First-principles data

At the r²SCAN+rVV10 level, ordered In0.5Al0.5Sb in R3m shows an antimony 5p occupation number per atom of 3.6 and a mean energy of the filled antimony 5p states measured from the valence band edge of -2.68 eV.

At the r²SCAN+U level, the silver manganese protactinium oxide AgMn2PaO6 in R3 shows a protactinium 5f occupation number per atom of 1.5, a mean energy of the filled protactinium 5f states measured from the valence band edge of -3.06 eV, an oxygen 2p occupation number per atom of 4.9 and a mean energy of the filled oxygen 2p states measured from the valence band edge of -3.71 eV.

According to r2SCAN meta-GGA, TaAu3Zn2 intermetallic in P4/mmm has a tantalum 5d occupation number per atom of 4.1, a tantalum 5d band centre (filled states only, Fermi level at zero) of -2.50 eV, a gold 5d occupation number per atom of 9.7, a gold 5d band centre (filled states only, Fermi level at zero) of -5.26 eV, a zinc 3d occupation number per atom of 10 and a zinc 3d band centre (filled states only, Fermi level at zero) of -7.86 eV.

At the r2SCAN meta-GGA level, Zr2Zn3Ga3 intermetallic in Pmmm shows a gallium 4p occupation number per atom of 2.5 and a gallium 4p band centre (filled states only, Fermi level at zero) of -3.42 eV.

According to r²SCAN+rVV10, the lanthanum gallium antimonide LaGaSb2 in P6/mmm has a gallium 4p occupation number per atom of 2.0, an antimony 5s occupation number per atom of 1.6, an antimony 5s band centre (filled states only, Fermi level at zero) of -8.91 eV, an antimony 5p occupation number per atom of 3.4 and an antimony 5p band centre (filled states only, Fermi level at zero) of -2.27 eV.

At the r2SCAN meta-GGA level, NbCoCuAl intermetallic in F-43m shows a niobium 4d occupation number per atom of 4.5, a niobium 4d band centre (filled states only, Fermi level at zero) of -2.96 eV, a cobalt 3d occupation number per atom of 7.9, a cobalt 3d band centre (filled states only, Fermi level at zero) of -2.25 eV, a copper 3d occupation number per atom of 9.7 and a copper 3d band centre (filled states only, Fermi level at zero) of -3.82 eV.

According to r2SCAN meta-GGA, SrIr2CuGa4 intermetallic in R-3m has an iridium 5d occupation number per atom of 8.2, an iridium 5d band centre (filled states only, Fermi level at zero) of -2.90 eV, a copper 3d occupation number per atom of 9.7, a copper 3d band centre (filled states only, Fermi level at zero) of -3.73 eV, a gallium 4s occupation number per atom of 1.2 and a gallium 4s band centre (filled states only, Fermi level at zero) of -6.88 eV.

At the r2SCAN meta-GGA level, LaAg2Sn intermetallic in P63/mmc shows a lanthanum 5d occupation number per atom of 2.3, a lanthanum 5d band centre (filled states only, Fermi level at zero) of -2.05 eV, a lanthanum 4f occupation number per atom of 0.2, a lanthanum 4f band centre (filled states only, Fermi level at zero) of -1.90 eV, a silver 4d occupation number per atom of 9.7 and a silver 4d band centre (filled states only, Fermi level at zero) of -4.99 eV.

According to r²SCAN+rVV10, C12H14Br2I4N2Pb in P21/c has a lead 6p occupation number per atom of 1.6, a mean energy of the filled lead 6p states measured from the valence band edge of -3.23 eV, a carbon 2p occupation number per atom of 2.8, a mean energy of the filled carbon 2p states measured from the valence band edge of -5.30 eV, an iodine 5p occupation number per atom of 5.5 and a mean energy of the filled iodine 5p states measured from the valence band edge of -1.29 eV.

According to r2SCAN meta-GGA, the calcium platinum silicide Ca3Pt4Si4 in Immm has a platinum 5d occupation number per atom of 9.1, a platinum 5d band centre (filled states only, Fermi level at zero) of -4.08 eV, a silicon 3p occupation number per atom of 3.1 and a silicon 3p band centre (filled states only, Fermi level at zero) of -3.66 eV.

According to r2SCAN meta-GGA, VPd15In4 in P4/mmm has an indium 5p occupation number per atom of 1.9 and an indium 5p band centre (filled states only, Fermi level at zero) of -3.64 eV.

At the r2SCAN meta-GGA level, the silver palladium aluminum fluoride Ag2PdAlF6 in P-1 shows a fluorine 2p occupation number per atom of 5.7 and a mean energy of the filled fluorine 2p states measured from the valence band edge of -4.95 eV.